Calculated properties

Within DFT (r2SCAN), SnYb (space group No. 123) is found to have a ρλ along the worst axis of 27.0 ×10⁻¹⁶ Ω m².

CrAu14Al (space group Amm2) was studied in DFT (r2SCAN), where its ρλ along the worst axis equals 15.5 ×10⁻¹⁶ Ω m² and its transport spin polarization equals -8 %.

Within DFT (r2SCAN), WV<sub>14</sub>Ti (space group No. 65) is found to have a Fermi-level density of states of 1.38 per eV per atom.

Within DFT-PBEsol, In<sub>4</sub>GeSb<sub>2</sub>Se (space group No. 121) is found to have a minimum optical phonon frequency ω<sub>min</sub> at the Γ point (imaginary modes negative) of 37.83 1/cm.

Within spin-polarised G₀W₀@HSE06, CuCd3O4 (space group P-4m2) (start: HSE06) is found to have an E(lowest unoccupied d) − E<sub>CBM</sub> (G₀W₀/HSE06) of 2.58 eV.

Mg<sub>27</sub>Cu<sub>4</sub>LiO<sub>32</sub> (space group No. 221) was studied in r²SCAN+U+rVV10, where its net magnetization equals 0.08 μ_B/atom.

BiCu<sub>2</sub>Pd<sub>9</sub> (space group No. 123) was studied in DFT (r2SCAN), where its CIELAB lightness equals 84, its CIE 1976 a* coordinate equals 0.00, its yellowness (b*) equals 3 and its CIE 1976 a,b chroma equals 3.

The (02-1) surface of NdMoO4Br (space group P-1) was studied in DFT (r2SCAN), where its specific surface energy equals 0.37 J/m².